Calculated properties

Compound & Space group & Functional & r2SCAN upper-to-lower edge frequency ratio of the lowest phonon band gap (1 if no gap) & Zero-point energy (r2SCAN) [meV per atom] & r²SCAN-calculated S_vib at 298 K [J/(mol K)] \\
\hline
tungsten osmium boride (WOsB2) & P-6m2, no. 187 & r2SCAN, harmonic & 2.07 & 72.0 & 73.6 \\
AgCdBeInTe4 & I-4, no. 82 & r2SCAN, harmonic & 2.22 & 25.8 & 338.4 \\